Computed values

According to r2SCAN+rVV10, monoclinic ScCdCsSe<sub>3</sub> in P2<sub>1</sub>/m, No. 11 has an energy above the convex hull of 42 meV per atom, a cohesive energy of the solid of 3.87 eV per atom and a density of 4.86 g/cm3.
According to a dielectric-dependent hybrid+SOC, β-Al0.25In0.25Ga1.5O3/β-Al1.5Ga0.5O3 on β-Al0.75Ga1.25O3(010) has a conduction band offset (β-Al<sub>1.5</sub>Ga<sub>0.5</sub>O<sub>3</sub> relative to β-Al<sub>0.25</sub>In<sub>0.25</sub>Ga<sub>1.5</sub>O<sub>3</sub>) of 1.60 eV, a calculated energy gap of β-Al<sub>0.25</sub>In<sub>0.25</sub>Ga<sub>1.5</sub>O<sub>3</sub> of 5.09 eV and a calculated energy gap of β-Al<sub>1.5</sub>Ga<sub>0.5</sub>O<sub>3</sub> of 6.86 eV.
At the r2SCAN level, Ni4Rh2Zn in C2/m shows a cell volume per atom of 11.9 Å³ per atom.
At the r2SCAN level, cubic Zn<sub>2</sub>Ti<sub>6</sub>CN in Fm-3m, No. 225 shows an average atomic basin volume of titanium from Bader analysis of 11.3 Å³, an average atomic basin volume of zinc from Bader analysis of 23.2 Å³, an average atomic basin volume of carbon from Bader analysis of 13.6 Å³ and an average atomic basin volume of nitrogen from Bader analysis of 11.8 Å³.
At the OFR2 level, trigonal Ce<sub>2</sub>CN<sub>2</sub>O<sub>2</sub> in P-3m1, No. 164 shows a net magnetization of 0.29 μ_B/atom.
At the r2SCAN level, triclinic SrSi<sub>7</sub>P<sub>10</sub> in P1, No. 1 shows an average atomic basin volume of strontium from Bader analysis of 21.2 Å³, an average atomic basin volume of silicon from Bader analysis of 8.8 Å³ and an average atomic basin volume of phosphorus from Bader analysis of 28.4 Å³.
According to r2SCAN, rhombohedral Zr<sub>2</sub>HfMg<sub>2</sub> in R-3m, No. 166 has a calculated E<sub>gap</sub> of 0.00 eV.
At the r2SCAN level, monoclinic Ti<sub>2</sub>Zr<sub>2</sub>B<sub>3</sub> in C2/m, No. 12 (at the lattice parameters of Zr<sub>2</sub>Ti<sub>2</sub>C<sub>3</sub>) shows a DOS within ~0.2 eV of E<sub>F</sub> of 0.696 states/eV per atom.